Computed values

Calculations on Ta3NbGa2B2 [P3m1] with r²SCAN yield an average volume per atom of 14.9 Å^3/atom. Calculations on Ca2VMoN4 [P6_3/mmc] (double counting: fixed, bands: r2scan, kelvin: 600) with r²SCAN+DMFT at 600 K with a fixed double counting yield a DMFT magnetic-ion character of the band-edge states (lesser of the two edge values, 0 if there is no gap or a broad band defines it) of 0.00 %. With r²SCAN, we obtain for β-germanium nitride [P6_3/m] an rms displacement of N along one axis at 0 K of 5.3 pm, an rms displacement of N along one axis at 300 K of 7.4 pm, an rms displacement of Ge along one axis at 0 K of 3.3 pm and an rms displacement of Ge along one axis at 300 K of 5.6 pm. With r²SCAN, we obtain for Fe2Ni9Sb [P4/mmm] an elastic shear modulus of 95 GPa and a Young modulus of 246 GPa. Calculations on the fcc Rh(100)/orthorhombic CaZrO3(010) interface, fit 2 with r²SCAN+rVV10 (remark: this method failed a lab check: work of separation) yield a work of separation W_sep of 1.68 J/m2. With r²SCAN, we obtain for K2IrH2F8 [P2_1/c] a Curie temp. of 0.36 K, a mean-field estimate of the ordering temperature of 0.52 K, a Curie–Weiss temperature of 0.52 K, a spin wave (SW) bandwidth WSW of 0.51 meV, a spin-wave stiffness of 1.4 meV Å² and an exchange stiffness of 0.00 pJ/m. With r²SCAN, we obtain for Zr3InC4 [Pm-3m] an electron–phonon coupling constant times mean square phonon energy (r2SCAN, including any spin–orbit correction) of 452 meV², an ω_log (r2SCAN, with any SOC correction) of 31.4 meV and a thermodynamic critical magnetic field at 0 K of 0 mT. With r²SCAN, we obtain for Ba2PtAu3 [Pmm2] a formation enthalpy of -0.79 eV/atom. With r²SCAN+rVV10, we obtain for TlSbTeSe [R3m] a Tl root mean square displacement (1D RMSD) at 0 K of 0.045 Å, a Sb root mean square displacement (1D RMSD) at 0 K of 0.047 Å, a Te root mean square displacement (1D RMSD) at 0 K of 0.041 Å and a Se root mean square displacement (1D RMSD) at 0 K of 0.049 Å. Calculations on ScPt2Zn [I4/mmm] (uniaxial strain ∥ [100]: -2.25%, transverse dimensions constant) with HSE yield a DOS near EF (about ±0.2 eV) of 0.237 states/eV per atom, an average electron speed at the Fermi level of 9.051 10⁵ m/s, an energy relative to the unstrained structure of 6.140 meV/atom and an applied uniaxial stress (σ > 0 for tension) of -5.701 GPa. With r²SCAN+rVV10, we obtain for GaCrGeS5 [Pnma] a D_calc of 3.35 g cm⁻³, an E_compound − E_competing phases of 40 meV/atom and an E_coh per atom of 3.98 eV/atom. Calculations on Pt3TeS8 [R-3m] with r²SCAN+rVV10 shifted to the HSE06 gap yield a refractive index at 589 nm (E ⊥ c) of 4.07 and a refractive index along the c axis at 589 nm of 3.78. With r²SCAN+rVV10 with HSE06 band edges, we obtain for the monoclinic ZrO2(11-1)/tetragonal Sr4P2O(001) interface a VBO (ZrO2 − Sr4P2O) of -3.35 eV and a CBO (ZrO2 − Sr4P2O) of -0.0563 eV. With HSE06 with spin–orbit coupling, we obtain for holes in Zn3GeF8 [Cm] a maximum S²σ/τ at 300 K of 10 ×10¹⁰ W/(m K² s), a maximum S²σ/τ at 600 K of 16 ×10¹⁰ W/(m K² s) and a maximum S²σ/τ at 900 K of 18 ×10¹⁰ W/(m K² s). With HSE, we obtain for ordered Cs0.4Rb0.6Cl [C2/m] a calculated band-gap energy of 5.93 eV. With GGA-PBEsol, we obtain for ilmenite-type zinc metatitanate [R-3] (+1.5% uniaxial strain parallel to [0001]) a lowest optical-branch frequency at the BZ center (negative for an imaginary mode) of 131.0 cm^-1, an ε∞ (isotropic average) of 5.874, a zero-frequency electronic refractive index (directional average) of 2.424 and a birefringence (ne − no) of -0.220. Calculations on NdPt4Ge12 [Im-3] with r²SCAN yield a bulk modulus B0 of 119 GPa. Calculations on Cs2TaOCl5 [I4mm] with WC yield an electron band mass of 1.76 m_0. Calculations on rhombohedral sodium niobate [R3c] with r²SCAN yield a low-frequency dielectric constant of 39.2. When NaNbO3 (perovskite, Pbcm) is measured, the static permittivity is 350. Calculations on the (001) surface of MgH2Se2O8 [P21/c] (ending in half a plane of Mg over O) with r²SCAN yield a filled surface-state position with respect to the VB maximum of 0.63 eV and a mean of the two principal surface stresses (tension positive) of -0.4 N/m. Calculations on Sc3Ti2NbN6 [C2/m] with r²SCAN yield a bulk modulus B0 of 259 GPa. With GGA-PBEsol, we obtain for BaYSb [I4/mmm] a DOS near EF (about ±0.2 eV) of 1.355 states/eV per atom. Calculations on a stack of two InGeTe3 monolayers with r²SCAN+rVV10 (remark: this method failed a lab check: work of separation) yield an ideal work of separation of 0.262 J/m2. Calculations on HfTaSe4 [C2/m] with r²SCAN+rVV10 yield an exfoliation energy of 21.1 meV Å⁻² and an exfoliation energy E_exf (dispersion term omitted) of 4.41 meV Å⁻². With r²SCAN, we obtain for HfIr2Pt [P4/mmm] an electric field gradient asymmetry η at the hafnium nucleus of 0.00. Calculations on Ca2Ni3GaGe4 [P-4m2] with r²SCAN yield a plasma energy of 4.88 eV, a root mean square (RMS) electron velocity on the Fermi surface of 6.27 ×10⁵ m/s, an interconnect figure of merit ρλ of 13.2 ×10⁻¹⁶ Ω m², a min. plasma freq. of 3.92 eV, a max. plasma freq. of 5.30 eV and a ρ0λ along the best axis of 11.4 ×10⁻¹⁶ Ω m². With r²SCAN+U, we obtain for Tl2CuNiCl6 [I4/mmm] an electron band mass of 2.80 m_0. Calculations on NaCeP2O7 [Pnma] with r²SCAN+U yield an average volume per atom of 13.2 Å^3/atom. Calculations on La8Pb5Ge [I-4] with r²SCAN yield a bulk modulus B0 of 47 GPa. With r²SCAN with HSE06 band edges, we obtain for O vacancy in Li4WO5 [P-1] (site 2i at 0.28 0.01 0.25) (remark: further charges may be stable) an E_ZPL (hole capture, initial charge +1) of 3.77 eV, a Franck-Condon shift dFC for capture of a hole by a center of charge +1 of 1.34 eV, a mean phonon energy Eph for capture of a hole by the +1 charge state of 65 meV, a lower bound on the Huang–Rhys factor S for hole capture in charge state +1 of 20.7, a classical barrier for nonradiative hole capture in charge state +1 of 1.10 eV and an Eem (radiative h⁺ capture, initial charge +1) of 2.43 eV. With r²SCAN, we obtain for FeCo5Pt12 [Cmmm] a mean net atomic charge of Fe from Bader analysis of 0.95 e, a mean net atomic charge of Co from Bader analysis of 0.64 e and a mean net atomic charge of Pt from Bader analysis of -0.35 e. With r²SCAN+rVV10 with HSE06 band edges, we obtain for H at an interstitial site (H_i) in chalcopyrite CdSiSb2 (at the chemical potential limit most favorable to the defect) an E_form at the VBM (q = +1) of 1.34 eV and an E_form at the VBM (q = -1) of 1.89 eV.